Computed values

With r2SCAN+D4, we obtain for germanium monosulfide (No. 63) a cell volume (Z = 4) of 193.5 Å³.
Calculations on Co₄AlSiO₈ (No. 216) with DFT-PBEsol yield a unit cell volume of 533.7 Å³ and a number of formula units Z of 4.
Calculations on Zr2CN (P4/mmm) with DFT-r2SCAN yield a cell volume (Z = 3) of 151.1 Å³.
Calculations on cesium hydrogen sulfide (No. 160) with DFT-PBEsol yield a volume of the conventional unit cell (hexagonal axes, Z = 3) of 266.4 Å³ and a volume per atom of 29.59 Å³.